First-principles data

formula & symmetry & case & method & remark & result \\
\hline
Ba$_{5}$Au$_{2}$Zn & I4/mcm & - & r²SCAN & - & unsigned on-site spin magnetic moment (Zn, w/ SOC) 0.25 μB \\
C15 PrMg$_{2}$ (111) on top of hexagonal Ru (0001) & - & - & r²SCAN+rVV10 & - & ideal work of separation 3.37 J m⁻²; shortest nearest-neighbour distance across the interface 2.55 Å; ΔΦ (PrMg$_{2}$ relative to Ru) -1.88 eV \\
LuNiC2 & P4/nmm & - & GGA-PBEsol & - & electronic DOS in a window of about ±0.2 eV centered on the Fermi energy 0.417 states/eV per atom; isotropic shear modulus μ (Hill approximation) 106.4 GPa; aggregate Young's modulus Y (VRH) 270.3 GPa; C11 317.5 GPa; C12 151.1 GPa; C13 104.8 GPa \\
YBiFe$_{2}$O$_{6}$ & R3 & - & r²SCAN+U & - & computed E$_{g}$ of the non-polar reference phase 2.20 eV \\
Ho$_{2}$Te$_{4}$O$_{11}$ & C2/c & at 600 K & r²SCAN & - & lattice thermal conductivity 1.5 W/(m K); isotopically pure lattice thermal conductivity 1.5 W/(m K); κ$_{ph}$ with boundary scattering for 100 nm grains 1.3 W/(m K); lattice component of thermal diffusivity 0.57 mm²/s; C$_{V}$ 2.69 MJ/(m³ K); specific-heat-weighted anharmonic phonon linewidth in percent of frequency 5.2 \\
niobium monosulfide & P$\bar{6}$m2 & at 600 K & r²SCAN & metallic, and in good metals electrons carry most of the heat; by r2SCAN, their part is 40 W/(m K) at 300 K; the lattice part leaves out scattering by electrons, so may be too high & lattice thermal conductivity 13 W/(m K); isotopically pure lattice thermal conductivity 13 W/(m K); κ$_{ph}$ with boundary scattering for 100 nm grains 8.7 W/(m K); lattice component of thermal diffusivity 4.9 mm²/s; C$_{V}$ 2.56 MJ/(m³ K); specific-heat-weighted anharmonic phonon linewidth in percent of frequency 1.5 \\
La2Ru2GeSi & P4mm & at 2 GPa & HSE & - & lowest zone-center optical phonon frequency (negative if imaginary) 102.0 1/cm \\
Ba$_{2}$As$_{2}$O$_{5}$ & P2$_{1}$/c & at 300 K & r²SCAN & - & lattice thermal conductivity (κ$_{l}$) along [100] 1.6 W/(m K); lattice thermal conductivity along the b axis 1.3 W/(m K); phonon thermal conductivity parallel to c 1.1 W/(m K) \\
Al$_{2}$BiP & I$\bar{4}$2d & - & r²SCAN+rVV10 and r²SCAN & - & stiffness coefficient c$_{11}$ 100 GPa; stiffness coefficient c$_{12}$ 48.1 GPa; stiffness coefficient c$_{13}$ 50.6 GPa; stiffness coefficient c$_{33}$ 98.2 GPa; stiffness coefficient c$_{44}$ 49.1 GPa; stiffness coefficient c$_{66}$ 46.9 GPa \\
Mg$_{16}$Cd$_{7}$GeSe$_{8}$S$_{16}$ & Pm & - & HSEsol & - & cell volume per atom 24.2 Å³/atom \\
HgVCl$_{2}$ & P$\bar{3}$m1 & - & r²SCAN+U+rVV10 & - & net magnetization 0.00 μB per atom \\
Sr$_{3}$Zn$_{3}$Ga$_{2}$ & Cmcm & - & r²SCAN & - & G 24.2 GPa; E 59.1 GPa; Poisson's ratio ν 0.22; density 4.89 g/cc; incompressibility K 34.6 GPa; universal elastic anisotropy (A$_{U}$) 0.24 \\
Cs$_{7}$Fe$_{4}$S$_{8}$ & Cc & - & r²SCAN+rVV10 & - & B$_{0}$ 22 GPa \\
Ba$_{2}$In$_{3}$GaAl$_{4}$ & P$\bar{4}$m2 & - & r²SCAN & - & average Bader volume per Ba atom 27.8 Å3; average Bader volume per In atom 32.4 Å3; average Bader volume per Ga atom 26.9 Å3; average Bader volume per Al atom 19.6 Å3 \\
PdN2O2 & R-3m & - & r²SCAN+rVV10 & - & distance between nearest nitrogen atoms 1.09 Å; nearest-neighbour bond length d(Pd–O) 2.01 Å \\
PbC$_{2}$O$_{4}$·2H$_{2}$O & Pnma & - & r²SCAN+rVV10 & - & ΔE$_{hull}$ 55 meV atom⁻¹; cohesive energy 4.64 eV atom⁻¹; density 4.06 g/cc; ΔE$_{f}$ with SOC -1.159 eV atom⁻¹ \\